Q: What does PET-OMat-S (machine-learned potential) give for EuMnSb<sub>2</sub> in #139 (remark: not the ground state)?
A: The cell volume is 423.6 Å³ and the number of atoms in the cell is 16.

Task: estimate the r2SCAN result for SrCo<sub>2</sub>Ga<sub>5</sub> in #71.
Answer: cell volume 277.6 Å³ and number of atoms in the cell 16

Task: estimate the MACE-MPA-0+D3(BJ) (machine-learned potential) result for PtN2O2 in R-3m.
Answer: cell volume (hexagonal axes, 15 atoms) 220.1 Å³ and volume per atom 14.67 Å³

Task: estimate the r2SCAN+rVV10 result for K<sub>2</sub>PbO<sub>3</sub> in #12.
Answer: cell volume 385.2 Å³ and number of atoms in the cell 24

Task: estimate the EAM (force field) result for MgAg<sub>3</sub> in #194.
Answer: cell volume (Z = 2) 146.3 Å³ and volume per atom 18.29 Å³

Q: What does r2SCAN give for HfTaMnFe in #216?
A: The cell volume (16 atoms) is 233.9 Å³.

Task: estimate the PET-OMat-S+D3(BJ) (machine-learned potential) result for W2Mo2S5Te3 in Cm.
Answer: cell volume 501.2 Å³ and number of atoms in the cell 24

Task: estimate the r2SCAN+rVV10 result for chalcopyrite LiInTe<sub>2</sub>.
Answer: cell volume 522.6 Å³ and number of atoms in the cell 16

Q: What does rVV10 give for BrF<sub>3</sub> in #36?
A: The cell volume is 252.5 Å³ and the number of formula units Z is 4.

Q: What does r2SCAN give for Sr<sub>3</sub>Ni<sub>4</sub>Ge<sub>4</sub> in #71?
A: The cell volume is 435.2 Å³ and the number of formula units Z is 2.

Q: What does r2SCAN give for BeAl<sub>2</sub>SnN<sub>4</sub> in #31?
A: The cell volume is 171.0 Å³ and the number of atoms in the cell is 16.

Q: What does r2SCAN+rVV10 give for CoCuAl<sub>4</sub>O<sub>8</sub> in #216?
A: The cell volume is 524.7 Å³ and the number of formula units Z is 4.